Simulation summary

La2Rh6GeB (Pmmn)
functional: r²SCAN
volume of the conventional unit cell: 343.6 Å³
number of atoms in the cell: 20

orthorhombic IrPt (Cmmm)
functional: PBEsol
volume of the conventional unit cell (4 atoms): 59.27 Å³
volume per atom: 14.82 Å³